Calculated properties

At the r²SCAN level, Hf₂MoFe [#225] shows a cell volume (Z = 4) of 266.8 Å³ and a volume per atom of 16.67 Å³.
According to GGA-PBEsol, KAgO2 [P2/m] has a cell volume (Z = 1) of 62.22 Å³.
According to SCAN, NiAs-type ZrTe [P63/mmc] has a cell volume of 94.83 Å³ and a number of atoms in the cell of 4.
At the r²SCAN level, InTiO [#5] shows a cell volume of 2285 Å³ and a number of atoms in the cell of 144.
At the r²SCAN+D3(BJ) level, BiSbSeTe₂ [#11] shows a cell volume of 320.1 Å³ and a number of atoms in the cell of 10.
At the PET-OMat-S (machine-learned potential) level, CaCu₄In [#216] shows a cell volume (24 atoms) of 381.5 Å³.
At the GGA-PBEsol level, Na₃Sr₃P₂Sb [#189] shows a cell volume (9 atoms) of 240.2 Å³.
According to r²SCAN, Re₄IrC [#25] has a cell volume (12 atoms) of 156.0 Å³ and a volume per atom of 13.00 Å³.
At the r²SCAN+rVV10 level, Mg₃Cu₂In₂ [#166] shows a cell volume (hexagonal axes, Z = 3) of 394.5 Å³.
At the revPBE level, marcasite-type nickel diantimonide shows a cell volume of 133.8 Å³ and a number of atoms in the cell of 6.
According to PET-MAD-S 1.6 (machine-learned potential), MgSe₂ [#140] has a cell volume of 248.6 Å³ and a number of atoms in the cell of 12.
At the MACE-MPA-0 (machine-learned potential) level, RhCuAl4 [P4/mmm] shows a cell volume (6 atoms) of 99.68 Å³ and a volume per atom of 16.61 Å³.
At the GGA-PBEsol level, Cs2NaGaH6 [Fm-3m] shows a cell volume (Z = 4) of 605.9 Å³.
According to r²SCAN+D3(BJ), Ti2ZrSe4Te2 [P-3m1] has a cell volume (9 atoms) of 225.4 Å³.
At the r²SCAN+D3 level, spinel cadmium indium oxide shows a cell volume of 772.2 Å³ and a number of atoms in the cell of 56.
At the GFN1-xTB (tight binding) level, WMo₃S₆Se₂ [#156] (remark: doubtful: it relaxed to a cell whose proportions differ from the given one's by over 8%) shows a cell volume of 216.2 Å³, a number of formula units Z of 1 and a volume per atom of 18.02 Å³.
According to MACE-MPA-0 (machine-learned potential), Hf2ZrRu3Ge2Si [Amm2] has a cell volume (Z = 2) of 291.2 Å³.
At the r²SCAN+D3(BJ) level, Li₂GaAlO₄ [#82] shows a cell volume of 163.8 Å³, a number of atoms in the cell of 16 and a volume per atom of 10.24 Å³.
At the r²SCAN0 level, beryllium orthosilicate [#148] shows a cell volume (hexagonal axes, Z = 18) of 1091 Å³.
According to DFT-LDA, BiTeF [#186] has a cell volume of 153.8 Å³ and a number of atoms in the cell of 6.
According to HSE12, cubic HfO2 [Fm-3m] has a cell volume (12 atoms) of 128.7 Å³.
According to r²SCAN, VMo₂CrN₄ [#187] has a cell volume of 72.66 Å³ and a number of atoms in the cell of 8.
At the EAM (force field) level, W₂TaMo₃ [#35] shows a cell volume of 192.9 Å³, a number of atoms in the cell of 12 and a volume per atom of 16.08 Å³.
At the GGA-PBEsol level, Sc3B2N5 [I-4m2] shows a cell volume (Z = 2) of 207.1 Å³ and a volume per atom of 10.35 Å³.
At the DFT-LDA level, CoNiSi2P2 [R3m] shows a cell volume (hexagonal axes) of 227.6 Å³ and a number of formula units Z of 3.
At the r²SCAN level, Cs₂KRuC₆N₆ [#225] shows a cell volume of 1645 Å³ and a number of atoms in the cell of 64.
According to r²SCAN+U, BaMoO₃ [#123] has a cell volume (Z = 2) of 136.1 Å³ and a volume per atom of 13.61 Å³.
At the MACE-MPA-0 (machine-learned potential) level, rock-salt sodium hydride shows a cell volume of 114.9 Å³ and a number of atoms in the cell of 8.
According to r²SCAN, rock-salt stannous selenide has a cell volume of 218.0 Å³, a number of formula units Z of 4 and a volume per atom of 27.25 Å³.
According to EAM (force field), TaCu [#187] has a cell volume of 28.62 Å³ and a number of atoms in the cell of 2.
According to EAM (force field), TiW₂ [#12] has a cell volume (Z = 4) of 198.2 Å³.
At the GGA-PBEsol level, NiRu3Si8 [Pm-3m] shows a cell volume (12 atoms) of 172.2 Å³.